Calculations on Cu2HgSiTe3S (Cm) with PBEsol yield a unit cell volume of 400.6 Å³ and a number of atoms in the cell of 16.
With PBE, we obtain for MgCd2Zn3S3Se3 (P31m) a unit cell volume of 290.9 Å³ and a number of formula units Z of 1.
With r2SCAN, we obtain for Cs2LiTlCl6 (Fm-3m) a unit-cell volume (Z = 4) of 1138 Å³.
With r2SCAN, we obtain for YV5Co3 (Pmma) a volume of the unit cell of 516.2 Å³, a number of atoms in the cell of 36 and a volume per atom of 14.34 Å³.